| formula | space group | functional | result |
|---|---|---|---|
| tantalum germanide Ta10Ge7 | P-31m | r²SCAN | Ta–Ge nearest-neighbor distance 2.52 angstrom; Ta–Ta nearest-neighbor distance 2.69 angstrom |
| Pd3Au2Zn | Cmmm | r²SCAN | Pd–Zn nearest-neighbor distance 2.55 angstrom; Pd–Au nearest-neighbor distance 2.75 angstrom |
| Sr2PtAlO6 | P-1 | r²SCAN | Al–O nearest-neighbor distance 1.89 angstrom; Pt–O nearest-neighbor distance 1.97 angstrom; Sr–O nearest-neighbor distance 2.60 angstrom |
| La5Rh3 | P-1 | r²SCAN | La–Rh nearest-neighbor distance 2.74 angstrom |
| Cu2(CH4N2S)(CN)2 | P21 | r²SCAN | N–H nearest-neighbor distance 1.01 angstrom; C–N nearest-neighbor distance 1.17 angstrom; C–S nearest-neighbor distance 1.75 angstrom; Cu–C nearest-neighbor distance 1.84 angstrom |
| Hf-Ni-Ga compound HfNi9Ga2 | P4/mmm | r²SCAN | Ni–Ga nearest-neighbor distance 2.49 angstrom; Ni–Ni nearest-neighbor distance 2.49 angstrom; Hf–Ni nearest-neighbor distance 2.55 angstrom |
| Nb-Fe-Cu compound Nb3Fe8Cu | R3m | r²SCAN | Fe–Fe nearest-neighbor distance 2.40 angstrom; Nb–Fe nearest-neighbor distance 2.77 angstrom; Fe–Cu nearest-neighbor distance 2.80 angstrom |
| delta′-dititanium nitride | I41/amd | r²SCAN | Ti–N nearest-neighbor distance 2.05 angstrom |
| Na3LiCe2O6 | C2/m | r²SCAN | Ce–O nearest-neighbor distance 2.25 angstrom; Li–O nearest-neighbor distance 2.39 angstrom; Na–O nearest-neighbor distance 2.41 angstrom |
| Y-Ag compound Y5Ag | P4/mmm | r²SCAN | Y–Ag nearest-neighbor distance 3.16 angstrom; Y–Y nearest-neighbor distance 3.56 angstrom |
| Na2NiIO6 | C2/m | r²SCAN | I–O nearest-neighbor distance 1.87 angstrom; Ni–O nearest-neighbor distance 2.00 angstrom; Na–O nearest-neighbor distance 2.27 angstrom |
| Ni-Au-Sn compound NiAu3Sn6 | P21/c | r²SCAN | Ni–Sn nearest-neighbor distance 2.57 angstrom; Au–Sn nearest-neighbor distance 2.75 angstrom |